Computed values

cubic LaAlO3, La 3d XPS peak, reference: fcc lanthanum, in space group 225
functional: r²SCAN
initial state part of the shift: -2.83 eV

orthorhombic LaGaO3 in Pnma, La 3d core level, reference: fcc lanthanum, in space group 225
functional: r²SCAN
initial state part of the shift: -3.19 eV

La3Si6N11 in P4bm, La 3d XPS peak, reference: fcc lanthanum, in space group 225
functional: r²SCAN
initial state part of the shift: -2.08 eV